Simulation summary

crystal, space group, functional, result
cubic ordered Hg₀.₇₅Cd₀.₂₅O, No. 215, HSE06 with spin-orbit coupling, "bandgap calculated using HSE06 with SOC 0.11 eV; E_inv (HSE06, negative for inverted bands) -0.67 eV"
tetragonal Li₃Pd₄Sb, No. 139, HSE06 with spin-orbit coupling, bandgap calculated using HSE06 with SOC 0.00 eV